{"formula": "Si3Ge(110) [diamond structure (100)]/WSe2(0001) heterojunction", "xc": "r2SCAN+rVV10 with HSE06 band edges", "valence band offset of Si3Ge with respect to WSe2 [eV]": 0.59, "conduction band offset of Si3Ge with respect to WSe2 [eV]": 0.00}
{"formula": "rhombohedral Ba4TeSe3", "sg": "R-3m", "xc": "SevenNet-l3i5 (machine-learned potential)", "elastic constant C44 [GPa]": 18.01, "Poisson's ratio (Voigt–Reuss–Hill average)": 0.307, "speed of sound (longitudinal, polycrystalline) [km/s]": 3.221, "polycrystalline transverse sound velocity [km/s]": 1.700, "Debye temperature ΘD from the average sound velocity [K]": 167.0}
{"formula": "tetragonal Ca2LaSn", "sg": "P4/mmm", "xc": "DFT (r2SCAN)", "magnetization M [μB per atom]": 0.0}
{"formula": "amorphous Si91O9 (2.335 g/cm3)", "xc": "r2SCAN+rVV10", "remark": "a learned potential made the glass", "harmonic vibrational heat capacity per unit mass at 100 K [J/g·K]": 0.298, "harmonic vibrational heat capacity per unit mass at 150 K [J/g·K]": 0.464, "harmonic vibrational heat capacity per unit mass at 200 K [J/g·K]": 0.586, "harmonic vibrational heat capacity per unit mass at 250 K [J/g·K]": 0.670, "harmonic vibrational heat capacity per unit mass at room temperature [J/g·K]": 0.729, "harmonic vibrational heat capacity per unit mass at 400 K [J/g·K]": 0.800}
{"formula": "tetragonal Mg2Rh5GaB2", "sg": "P4/mbm", "xc": "DFT (r2SCAN)", "calculated electronic band gap [eV]": 0.0}
{"formula": "tetragonal LiRhCuSb", "sg": "P4/nmm", "xc": "DFT (PBEsol)", "mass per unit volume [g/cm³]": 8.52, "DOS(EF) [per eV per atom]": 0.41}
{"formula": "tetragonal Ca2YCu", "sg": "P4mm", "xc": "DFT (r2SCAN)", "width of the energy range where the principal components of Re ε differ in sign [eV]": 0.00, "average interband ε₂ between 800 and 2500 nm": 36}
{"formula": "Nb3Al2C", "sg": "P4132", "xc": "SCAN", "remark": "doubtful: it includes the strain energy of another functional's geometry", "formation energy [eV/atom]": -0.5}
{"formula": "orthorhombic BeAsP", "sg": "Pna21", "xc": "DFT-LDA", "calculated lowest direct band-gap energy E_dir [eV]": 1.526}
{"formula": "triclinic KGaSnSeS3", "sg": "P1", "case": "with the lattice vectors of KGaGeSeS3", "xc": "DFT (PBEsol)", "frequency of the lowest Γ-point optical mode (negative values denote imaginary frequencies) [cm^-1]": 57.17}
{"formula": "Ba3Sb2O", "sg": "Pbam", "case": "holes", "xc": "HSE06 with spin–orbit coupling", "max. power factor/τ (T = 300 K) [×10¹⁰ W/(m K² s)]": 7.9, "max. power factor/τ (T = 600 K) [×10¹⁰ W/(m K² s)]": 16, "max. power factor/τ (T = 900 K) [×10¹⁰ W/(m K² s)]": 23}
{"formula": "Mg7Zn2Al2", "sg": "C2/m", "xc": "DFT (r2SCAN)", "CIELAB lightness": 94, "CIELAB a* (+ red, − green)": 0.00, "CIELAB yellow-blue coordinate b*": 0.00, "chroma (C*ab)": 0.00}